Ga2CuMg3Y3 [P-62m, #189] was studied in r2SCAN meta-GGA, where its lightness (L*) equals 83, its redness (a*) equals -6, its CIELAB b* (+ yellow, − blue) equals 4 and its CIELAB chroma C* equals 8. RuNiBa2O6 [Fm-3m, #225] was studied in r2SCAN+U, where its lightness (L*) equals 64, its redness (a*) equals -2, its CIELAB b* (+ yellow, − blue) equals -5 and its CIELAB chroma C* equals 5. Within r2SCAN meta-GGA, Ca2MgAl [P4/mmm] is found to have a lightness (L*) of 81, a redness (a*) of -6, a CIELAB b* (+ yellow, − blue) of -3 and a CIELAB chroma C* of 7. PdNb2Ta [P4mm, #99] was studied in r2SCAN meta-GGA, where its lightness (L*) equals 84, its redness (a*) equals -1, its CIELAB b* (+ yellow, − blue) equals 4 and its CIELAB chroma C* equals 4. Within r2SCAN meta-GGA, Ga4Ca3Ge2 [C2/m, #12] is found to have a lightness (L*) of 74, a redness (a*) of -2, a CIELAB b* (+ yellow, − blue) of 0.00 and a CIELAB chroma C* of 2. Within r2SCAN meta-GGA, Zr5Si3B [P63/mcm, #193] is found to have a lightness (L*) of 76, a redness (a*) of -2, a CIELAB b* (+ yellow, − blue) of 0.00 and a CIELAB chroma C* of 2. Within r2SCAN meta-GGA, Nb2NiB2 [Cmmm] is found to have a lightness (L*) of 77, a redness (a*) of -1, a CIELAB b* (+ yellow, − blue) of 2 and a CIELAB chroma C* of 3. Sc2CS [R-3m, #166] was studied in r2SCAN meta-GGA, where its lightness (L*) equals 68, its redness (a*) equals -1, its CIELAB b* (+ yellow, − blue) equals 4 and its CIELAB chroma C* equals 4. Ru3Si [P4/mmm, #123] was studied in r2SCAN meta-GGA, where its lightness (L*) equals 81, its redness (a*) equals 7 and its CIELAB b* (+ yellow, − blue) equals -4. HfAlSi [Cmcm] was studied in r2SCAN meta-GGA, where its lightness (L*) equals 78, its redness (a*) equals -1, its CIELAB b* (+ yellow, − blue) equals 0.00 and its CIELAB chroma C* equals 1. Within r2SCAN meta-GGA, Sn9MgLa2 [P4/mmm, #123] is found to have a lightness (L*) of 90, a redness (a*) of 0.00, a CIELAB b* (+ yellow, − blue) of 4 and a CIELAB chroma C* of 4. Within r2SCAN+rVV10, Y2Au2Bi [P4/mbm] is found to have a lightness (L*) of 80, a redness (a*) of 4, a CIELAB b* (+ yellow, − blue) of 1 and a CIELAB chroma C* of 4. Within r2SCAN meta-GGA, Al2Ga [Pnma, #62] is found to have a lightness (L*) of 96, a redness (a*) of 0.00, a CIELAB b* (+ yellow, − blue) of -1 and a CIELAB chroma C* of 1. Nb2HfSi [Cmcm, #63] was studied in r2SCAN meta-GGA, where its lightness (L*) equals 79, its redness (a*) equals -3, its CIELAB b* (+ yellow, − blue) equals 6 and its CIELAB chroma C* equals 7. Zr3Cu2Zn [P4/mmm] was studied in r2SCAN meta-GGA, where its lightness (L*) equals 78, its redness (a*) equals -1, its CIELAB b* (+ yellow, − blue) equals 8 and its CIELAB chroma C* equals 8. La4As2SeS [Imma, #74] was studied in r2SCAN+rVV10, where its lightness (L*) equals 56, its redness (a*) equals -10, its CIELAB b* (+ yellow, − blue) equals -6 and its CIELAB chroma C* equals 11. Within r2SCAN meta-GGA, SrPd4CuSn2 [R-3m] is found to have a lightness (L*) of 79, a redness (a*) of 1, a CIELAB b* (+ yellow, − blue) of 10 and a CIELAB chroma C* of 10. Cu2CaP2 [I4/mmm, #139] was studied in r2SCAN meta-GGA, where its lightness (L*) equals 73, its redness (a*) equals -2, its CIELAB b* (+ yellow, − blue) equals 3 and its CIELAB chroma C* equals 4. Within r2SCAN meta-GGA, NiMnLaP2 [I-4m2, #119] is found to have a lightness (L*) of 74, a redness (a*) of -2, a CIELAB b* (+ yellow, − blue) of 5 and a CIELAB chroma C* of 5. Ir2V3Nb3 [Pmm2, #25] was studied in r2SCAN meta-GGA, where its lightness (L*) equals 85, its redness (a*) equals -1, its CIELAB b* (+ yellow, − blue) equals 3 and its CIELAB chroma C* equals 3. Bi3Pd4Ca2 [Cmce, #64] was studied in r2SCAN meta-GGA, where its lightness (L*) equals 76, its redness (a*) equals 4, its CIELAB b* (+ yellow, − blue) equals 5 and its CIELAB chroma C* equals 6. Within r2SCAN meta-GGA, AuBe5 [F-43m] is found to have a lightness (L*) of 68, a redness (a*) of -2, a CIELAB b* (+ yellow, − blue) of -5 and a CIELAB chroma C* of 5. GaCuMg4 [C2/c, #15] was studied in r2SCAN meta-GGA, where its lightness (L*) equals 91, its redness (a*) equals 0.00, its CIELAB b* (+ yellow, − blue) equals -1 and its CIELAB chroma C* equals 1. Within r2SCAN meta-GGA, NiYGe3 [Cmmm, #65] is found to have a lightness (L*) of 79, a redness (a*) of -1, a CIELAB b* (+ yellow, − blue) of 4 and a CIELAB chroma C* of 4. Ga8Cu4La [I4/mmm, #139] was studied in r2SCAN meta-GGA, where its lightness (L*) equals 88, its redness (a*) equals -2, its CIELAB b* (+ yellow, − blue) equals 3 and its CIELAB chroma C* equals 3. Within r2SCAN meta-GGA, AgSr [Cmcm, #63] is found to have a lightness (L*) of 82, a redness (a*) of 4, a CIELAB b* (+ yellow, − blue) of 0.00 and a CIELAB chroma C* of 4. Pd3Ba4 [R-3m, #166] was studied in r2SCAN meta-GGA, where its lightness (L*) equals 72, its redness (a*) equals 1, its CIELAB b* (+ yellow, − blue) equals 3 and its CIELAB chroma C* equals 4. Zr4N3 [C2/m, #12] was studied in r2SCAN meta-GGA, where its lightness (L*) equals 82, its redness (a*) equals -1, its CIELAB b* (+ yellow, − blue) equals 1 and its CIELAB chroma C* equals 2. Sn2Ba [I41/amd, #141] was studied in r2SCAN meta-GGA, where its lightness (L*) equals 68, its redness (a*) equals -3, its CIELAB b* (+ yellow, − blue) equals -4 and its CIELAB chroma C* equals 5. Within r2SCAN meta-GGA, Sn2Y2Sr2S [I4/mmm, #139] is found to have a lightness (L*) of 70, a redness (a*) of 2, a CIELAB b* (+ yellow, − blue) of -3 and a CIELAB chroma C* of 3. Al4InPt3La2 [P-4m2, #115] was studied in r2SCAN meta-GGA, where its lightness (L*) equals 76, its redness (a*) equals 2, its CIELAB b* (+ yellow, − blue) equals 1 and its CIELAB chroma C* equals 2. Within r2SCAN meta-GGA, Cu2PdY3 [Cmmm, #65] is found to have a lightness (L*) of 72, a redness (a*) of 1, a CIELAB b* (+ yellow, − blue) of 15 and a CIELAB chroma C* of 15.